Computed values

1. LiBaIrH6 (space group F-43m): DFT-r2SCAN cell volume 454.3 Å³, number of formula units Z 4